1. CdCl₂·H₂O (Cmcm): r²SCAN+rVV10 unit-cell volume (Z = 4) 386.2 Å³, volume per atom 16.09 Å³